lutetium zirconium telluride LuZrTe [P4/nmm, #129] | r2SCAN+rVV10 | cell volume (6 atoms): 142.0 Å³
mercury indium aluminum chloride Hg2InAlCl4 [Cm, #8] | r2SCAN | unit cell volume: 506.6 Å³ | number of atoms in the cell: 16
AlB7N8 [Fmm2, #42] | GFN1-xTB (tight binding) (remark: doubtful: it relaxed to a cell whose proportions differ from the given one's by over 8%) | volume of the conventional unit cell (Z = 4): 662.5 Å³
sodium platinum carbide Na2PtC2 [P-3m1, #164] | MACE-MPA-0 (machine-learned potential) | cell volume V (5 atoms): 94.51 Å³ | volume per atom: 18.90 Å³
Ru-Ag-Zn compound RuAgZn2 [P4/mmm, #123] | r2SCAN+SOC | unit-cell volume: 56.60 Å³ | number of atoms in the cell: 4
YNb6Sn6 [P6/mmm] | r2SCAN | unit cell volume (13 atoms): 278.1 Å³
Nb-Rh-Pt compound NbRh4Pt4 [I4/mmm, #139] | r2SCAN | cell volume V: 265.1 Å³ | number of atoms in the cell: 18
Ca-Rh-Pt compound Ca4Rh5Pt3 [R-3m, #166] | PBE | conventional cell volume (hexagonal axes): 662.4 Å³ | number of formula units Z: 3
indium scandium nitride In5Sc3N8 [P222, #16] | SevenNet-l3i5 (machine-learned potential) | cell volume V (16 atoms): 247.4 Å³
cerium cobalt nickel silicide CeCo2Ni2Si [Cmmm, #65] | r2SCAN | unit cell volume (Z = 2): 160.1 Å³
CsLuTh3As5 [R3m] | PBE | unit cell volume (hexagonal axes): 891.9 Å³ | number of formula units Z: 3
Ti3VCN3 [R3m, #160] | PET-OMAD-S (machine-learned potential) | unit-cell volume (hexagonal axes, 24 atoms): 220.4 Å³
Sc15In16ZrS48 [P1] | HSE06+D3 | unit cell volume (80 atoms): 1788 Å³
Mn-Ni-Ga compound MnNi3Ga [Immm, #71] | r2SCAN | unit cell volume: 463.6 Å³ | number of atoms in the cell: 40
calcium magnesium tungsten oxide Ca2MgWO6 [C2/m, #12] | r2SCAN | volume of the unit cell: 232.2 Å³ | number of atoms in the cell: 20
LaNiCuIn5 [Imm2] | r2SCAN | cell volume V: 349.4 Å³ | number of formula units Z: 2 | volume per atom: 21.84 Å³